Crystal, Space group, Functional, Single-layer E_vac − E_VBM (E_vac − EF for a metal) [eV], Isolated-layer net areal moment density m/A [μB per nm²], "Theoretical ΔE (lowest direct gap − fundamental gap, free-standing 1L) [eV]", Theoretical band gap shift of the free-standing single layer relative to the bulk [eV]
HfGeTe4, Cmc2_1, rev-vdW-DF2, 4.84, 0, 0.08, 0.44